| compound | symmetry | system | functional | DOS near EF (about ±0.4 eV) [states/eV per atom] |
|---|---|---|---|---|
| Mg4AgIn5 | P4/mmm | - | r2SCAN | 0.356 |
| Zr₃NiAuCuAl₃ | P3 | neutral boron at an interstitial site (Bᵢ), 27-atom cell | HSE06 | 0.364 |